At the r2SCAN+rVV10 level, monoclinic Pb8O5(PO4)2 [C2/m] shows a nearest neighbours (P–O) of 1.54 Å and a nearest neighbours (Pb–O) of 2.17 Å.

At the r2SCAN level, tetragonal SrMgPd2Al [I-4m2] shows a nearest neighbours (Mg–Pd) of 2.60 Å, a nearest neighbours (Pd–Al) of 2.60 Å and a nearest neighbours (Sr–Pd) of 3.33 Å.

According to r2SCAN, tetragonal FrAm2Ta3O10 [P4/mmm] has a nearest neighbours (Ta–O) of 1.77 Å, a nearest neighbours (Am–O) of 2.59 Å and a nearest neighbours (Fr–O) of 3.26 Å.

According to r2SCAN, RaF2 [Fm-3m] has a nearest neighbours (Ra–F) of 2.77 Å.

According to r2SCAN+rVV10, UTe4Br5 [P-1] has a nearest neighbours (Te–Te) of 2.63 Å and a nearest neighbours (U–Br) of 2.69 Å.

According to r2SCAN, hexagonal YNi2Ga3 [P6/mmm] has a nearest neighbours (Ni–Ga) of 2.48 Å and a nearest neighbours (Y–Ni) of 2.99 Å.

According to r2SCAN, MnCu3 [P63/mmc] has a nearest neighbours (Cu–Cu) of 2.55 Å and a nearest neighbours (Mn–Cu) of 2.60 Å.

At the r2SCAN+rVV10 level, monoclinic K2Cu2PdBr6 [C2/m] shows a nearest neighbours (Cu–Br) of 2.33 Å, a nearest neighbours (Pd–Br) of 2.45 Å and a nearest neighbours (K–Br) of 3.27 Å.